Calculated properties

At the r2SCAN level, rhombohedral BaCN₂ shows a minimum carbon–nitrogen bond distance d_min of 1.23 Å and a minimum barium–nitrogen bond distance d_min of 2.75 Å.
At the r2SCAN level, AcMo₂O₇F (No. 13) shows a minimum molybdenum–oxygen bond distance d_min of 1.69 Å and a minimum actinium–fluorine bond distance d_min of 2.37 Å.
According to r2SCAN, TiPdPtGa (No. 216) has a minimum palladium–gallium bond distance d_min of 2.69 Å, a minimum titanium–palladium bond distance d_min of 2.69 Å and a minimum titanium–platinum bond distance d_min of 2.69 Å.
At the r2SCAN level, Pt₄GaSi₃ (No. 6) shows a minimum platinum–silicon bond distance d_min of 2.39 Å and a minimum platinum–gallium bond distance d_min of 2.52 Å.
According to r2SCAN, KLiIn₂O₄ (No. 63) has a minimum lithium–oxygen bond distance d_min of 1.87 Å, a minimum indium–oxygen bond distance d_min of 2.16 Å and a minimum potassium–oxygen bond distance d_min of 2.67 Å.
At the r2SCAN level, W₈Mo (No. 139) shows a minimum tungsten–molybdenum bond distance d_min of 2.74 Å and a shortest W–W distance of 2.74 Å.
At the r2SCAN+rVV10 level, In2P2S6 (Pc) shows a minimum phosphorus–sulfur bond distance d_min of 1.98 Å and a minimum indium–sulfur bond distance d_min of 2.55 Å.
At the r2SCAN level, ScCu₄P₂ (No. 136) shows a minimum copper–phosphorus bond distance d_min of 2.27 Å and a minimum scandium–phosphorus bond distance d_min of 2.79 Å.
According to r2SCAN, Ba₆IrPt (No. 148) has a minimum barium–iridium bond distance d_min of 3.08 Å and a minimum barium–platinum bond distance d_min of 3.18 Å.
According to r2SCAN, CuRuTaO₆ (No. 102) has a minimum ruthenium–oxygen bond distance d_min of 1.94 Å, a minimum tantalum–oxygen bond distance d_min of 1.97 Å and a minimum copper–oxygen bond distance d_min of 2.01 Å.
According to r2SCAN, CaNi₂Zn₄ (No. 139) has a shortest Zn–Zn distance of 2.48 Å, a shortest Ni–Ni distance of 2.50 Å and a minimum calcium–zinc bond distance d_min of 2.75 Å.
According to r2SCAN+rVV10, KAgAl₂Br₈ (No. 147) has a minimum aluminum–bromine bond distance d_min of 2.30 Å, a minimum silver–bromine bond distance d_min of 2.84 Å and a minimum potassium–bromine bond distance d_min of 3.81 Å.